Simulation summary

WVNbTa [F4̄3m] by DFT (r2SCAN) → modulus of rigidity 75.5 GPa, elastic modulus 200 GPa, Poisson coefficient 0.33, theoretical density 12.7 g/cm^3, incompressibility K 193 GPa, elastic anisotropy (universal index) 0.09; vs measured: WVNbTa (Im-3m): density = 12.65 g/cm³ (polycrystal, as-cast)
Al₆Ca₂Sr [P6/mmm] by DFT (r2SCAN) → modulus of rigidity 34.6 GPa, elastic modulus 81.2 GPa, Poisson coefficient 0.17, theoretical density 2.51 g/cm^3, incompressibility K 31.0 GPa, elastic anisotropy (universal index) 3.6
CuTi₆Sb₂ [P6̄2m] by DFT (r2SCAN) → modulus of rigidity 65.6 GPa, elastic modulus 167 GPa, Poisson coefficient 0.27, theoretical density 6.21 g/cm^3, incompressibility K 119 GPa, elastic anisotropy (universal index) 0.22
YNi5B2 [Immm] by DFT (r2SCAN) → modulus of rigidity 93.0 GPa, elastic modulus 241 GPa, Poisson coefficient 0.29, theoretical density 7.61 g/cm^3, incompressibility K 195 GPa, elastic anisotropy (universal index) 0.71
Hf₁₈Si₁₉ [P4̄m2] by DFT (r2SCAN) → modulus of rigidity 97 GPa, elastic modulus 241 GPa
V₄AgO₁₀ [P1] by r2SCAN+U → modulus of rigidity 19.6 GPa, elastic modulus 53.8 GPa, Poisson coefficient 0.37, theoretical density 4.18 g/cm^3, incompressibility K 39.2 GPa, elastic anisotropy (universal index) 18
AuYS₂ [Pnma] by DFT (r2SCAN) → modulus of rigidity 15.4 GPa, elastic modulus 42.2 GPa, Poisson coefficient 0.37, theoretical density 6.05 g/cm^3, incompressibility K 52.1 GPa, elastic anisotropy (universal index) 2.0
monoclinic calcium pyroniobate by DFT (r2SCAN) → modulus of rigidity 67.8 GPa, elastic modulus 172 GPa, Poisson coefficient 0.27, theoretical density 4.49 g/cm^3, incompressibility K 121 GPa, elastic anisotropy (universal index) 0.56; vs measured: density = 4.39 g/cm³
Al4VO7 [Cmcm] by r2SCAN+U → modulus of rigidity 58.6 GPa, elastic modulus 153 GPa, Poisson coefficient 0.31, theoretical density 3.27 g/cm^3, incompressibility K 126 GPa, elastic anisotropy (universal index) 0.41
AuSi [Cmcm] by DFT (PBEsol) → modulus of rigidity 28 GPa, elastic modulus 73 GPa
Mg2SnS4 [Pnma] by r2SCAN+rVV10 → modulus of rigidity 29 GPa, elastic modulus 75 GPa
In₄RhCa [Pmma] by DFT (r2SCAN) → modulus of rigidity 38.3 GPa, elastic modulus 96.8 GPa, Poisson coefficient 0.26, theoretical density 7.24 g/cm^3, incompressibility K 68.1 GPa, elastic anisotropy (universal index) 0.25
MnSb2F12 [P-1] by r2SCAN+U+rVV10 → modulus of rigidity 13.7 GPa, elastic modulus 33.9 GPa, Poisson coefficient 0.23, theoretical density 4.37 g/cm^3, incompressibility K 20.7 GPa, elastic anisotropy (universal index) 0.85
orthorhombic lanthanum cuprate by DFT (r2SCAN) → modulus of rigidity 64.8 GPa, elastic modulus 168 GPa, Poisson coefficient 0.29, theoretical density 7.06 g/cm^3, incompressibility K 132 GPa, elastic anisotropy (universal index) 0.41; vs measured: shear modulus = 62.92 GPa (ceramic, corrected to zero porosity), Young's modulus = 152 GPa (ceramic, corrected to zero porosity), density = 7.03 g/cm³ (single crystal, annealed in N2), bulk modulus = 122 GPa (ceramic, corrected to zero porosity)
AgPt₂Sr₅ [I4/mcm] by DFT (r2SCAN) → modulus of rigidity 12.9 GPa, elastic modulus 34.0 GPa, Poisson coefficient 0.32, theoretical density 6.01 g/cm^3, incompressibility K 31.3 GPa, elastic anisotropy (universal index) 0.31
IrSr₂Si [R3m] by r2SCAN+rVV10 → modulus of rigidity 10.9 GPa, elastic modulus 29.7 GPa, Poisson coefficient 0.36, theoretical density 5.30 g/cm^3, incompressibility K 33.3 GPa, elastic anisotropy (universal index) 5.3